With r2SCAN meta-GGA, we obtain for PrZn3MnN4 [Pm] a conventional cell volume (Z = 4) of 447.8 Å³.

Calculations on AgNiAl2 [P-6m2] with AM05 yield a conventional cell volume of 56.57 Å³ and a number of formula units Z of 1.

Calculations on V2MoS6 [P3m1] with r2SCAN+rVV10 yield a conventional cell volume of 159.7 Å³ and a number of formula units Z of 1.

With SCAN, we obtain for hcp Ni [P6_3/mmc] a conventional cell volume of 20.94 Å³ and a number of atoms in the cell of 2.

With DFT (PBEsol), we obtain for AlGaN2 [P3m1] a conventional cell volume of 43.70 Å³ and a number of atoms in the cell of 4.

Calculations on Nb15Ba8AsO48 [Cm] with r2SCANh yield a conventional cell volume of 1976 Å³, a number of formula units Z of 2 and a volume per atom of 13.72 Å³.

Calculations on Sc2Ti2MoAl3 [F222] with PET-OMAD-S (machine-learned potential) yield a conventional cell volume (32 atoms) of 542.8 Å³.

Calculations on Mo2Si2N5 [P6_3/mmc] with r2SCAN meta-GGA yield a conventional cell volume (Z = 2) of 186.8 Å³ and a volume per atom of 10.38 Å³.

Calculations on K6Si10O23 [Amm2] with r2SCAN meta-GGA yield a conventional cell volume (78 atoms) of 1175 Å³.

Calculations on Cs4Rb3NaCl8 [R-3m] with r2SCAN+rVV10 yield a conventional cell volume (hexagonal axes) of 1747 Å³, a number of atoms in the cell of 48 and a volume per atom of 36.39 Å³.

Calculations on Al3ZnRh4 [Im-3m] with r2SCAN meta-GGA yield a conventional cell volume of 211.0 Å³, a number of formula units Z of 2 and a volume per atom of 13.19 Å³.

With r2SCAN+rVV10, we obtain for LaTeO6S [P-42_1m] a conventional cell volume (18 atoms) of 275.4 Å³.